Simulation summary

AgCuAu2Sc2 (I4/mmm, no. 139) was studied in HSE06, where its lowest optical phonon at the zone centre (negative if imaginary) equals 45.97 cm⁻¹.
Within HSE06, AuW5 (Cmmm, no. 65) is found to have a lowest optical phonon at the zone centre (negative if imaginary) of 30.09 cm⁻¹.
Within PET-OMAD-S (machine-learned potential), CdSnPAs (I212121) (+2% biaxial strain in the (100) plane, other dimensions held) is found to have a lowest optical phonon at the zone centre (negative if imaginary) of 54.08 cm⁻¹.
Heusler TiRu2Ga (Fm-3m) was studied in r2SCAN, where its lowest optical phonon at the zone centre (negative if imaginary) equals 186.0 cm⁻¹.